Calculated properties

| Crystal | Symmetry | Method | Result |
|---|---|---|---|
| Cd2Sb2O4IBr | Pm | r2SCAN+rVV10 | theoretical smallest valence-to-conduction band separation at the same k-point 2.51 eV |
| tetragonal Ba3In2O5Cl2 | I4/mmm | HSE06 hybrid DFT | theoretical smallest valence-to-conduction band separation at the same k-point 3.86 eV; theoretical band gap including spin-orbit coupling 2.93 eV |
| orthorhombic Rb2Si3B2O10 | Fdd2 | r2SCAN meta-GGA | theoretical smallest valence-to-conduction band separation at the same k-point 6.22 eV |
| monoclinic RbInF4·2H2O | C2/c | HSE06 hybrid DFT | theoretical smallest valence-to-conduction band separation at the same k-point 7.23 eV; theoretical band gap including spin-orbit coupling 7.15 eV |